Calculated properties

r2SCAN+rVV10 predicts that CrGeON (No. 129) has a quadrupole coupling size (Ge) of 49.8 MHz, a highest NQR line (Ge) of 8.29 MHz, a field gradient Vzz (O) of -0.87 ×10²¹ V/m², a field gradient's asymmetry (O) of 0.00, a quadrupole coupling size (O) of 0.537 MHz and a highest NQR line (O) of 0.161 MHz.

DFT-r2SCAN gives rubidium magnesium phosphate (RbMgPO4) (No. 33) a quadrupole coupling size (Mg) of 1.79 MHz, a highest NQR line (Mg) of 0.514 MHz, a field gradient Vzz (P) of 0.20 ×10²¹ V/m² and a field gradient's asymmetry (P) of 0.96.

DFT-r2SCAN predicts that La2NiPd4Sb3 (No. 115) has a quadrupole coupling size (Ni) of 9.93 MHz and a highest NQR line (Ni) of 4.96 MHz.

r2SCAN+rVV10 gives NiVSe2 (P21/c) a quadrupole coupling size (V) of 4.15 MHz and a highest NQR line (V) of 0.816 MHz.